DFT results

* antimonene/InSe heterobilayer: r2SCAN+rVV10 with HSE06 band edges electron barrier from the lower sheet into the upper 0.573 eV